Calculations on Mg4Pt2GaGe [P-6m2] with SevenNet-0 (machine-learned potential) yield a cell volume V of 144.4 Å³, a number of atoms in the cell of 8 and a volume per atom of 18.05 Å³.
With DFT-r2SCAN, we obtain for MnGa₂S₄ (manganese gallium sulfide) [I4̄, #82] a cell volume of 306.2 Å³, a number of formula units Z of 2 and a volume per atom of 21.87 Å³.
Calculations on CsCu₂VSe₄ (cesium copper vanadium selenide) [P2₁, #4] with DFT-r2SCAN yield a unit-cell volume (16 atoms) of 426.9 Å³ and a volume per atom of 26.68 Å³.
With DFT-PBEsol, we obtain for Zr4Co4Ge7 [I4/mmm] a volume of the unit cell (60 atoms) of 888.0 Å³.